Calculated properties

According to G0W0 from r2SCAN (with r2SCAN's spin-orbit coupling added), Li4CdN2 in R3m has a computed minimum direct band gap (G0W0+SOC) of 1.97 eV and a smallest vertical gap minus band gap by single-shot GW including spin-orbit effects of 0.00 eV.
At the G0W0 from r2SCAN (with r2SCAN's spin-orbit coupling added) level, NaInH4 in Cmcm shows a computed minimum direct band gap (G0W0+SOC) of 7.02 eV and a smallest vertical gap minus band gap by single-shot GW including spin-orbit effects of 0.31 eV.
According to G0W0 from r2SCAN (with r2SCAN's spin-orbit coupling added), TaO2Br (tantalum dioxybromide) in Cmcm has a computed minimum direct band gap (G0W0+SOC) of 3.66 eV and a smallest vertical gap minus band gap by single-shot GW including spin-orbit effects of 0.00 eV.
At the G0W0 from r2SCAN (with r2SCAN's spin-orbit coupling added) level, tetragonal rutile tin dioxide shows a computed minimum direct band gap (G0W0+SOC) of 3.41 eV and a smallest vertical gap minus band gap by single-shot GW including spin-orbit effects of 0.00 eV.
According to G0W0 from r2SCAN (with r2SCAN's spin-orbit coupling added), CdZnS2 in I-42d has a computed minimum direct band gap (G0W0+SOC) of 2.87 eV and a smallest vertical gap minus band gap by single-shot GW including spin-orbit effects of 0.00 eV.
At the G0W0 from r2SCAN (with r2SCAN's spin-orbit coupling added) level, KZnAs in P63/mmc shows a computed minimum direct band gap (G0W0+SOC) of 1.39 eV and a smallest vertical gap minus band gap by single-shot GW including spin-orbit effects of 0.00 eV.
According to G0W0 from r2SCAN (with r2SCAN's spin-orbit coupling added), AgTeO2(NO3) in Pbcn has a computed minimum direct band gap (G0W0+SOC) of 3.88 eV and a smallest vertical gap minus band gap by single-shot GW including spin-orbit effects of 0.00 eV.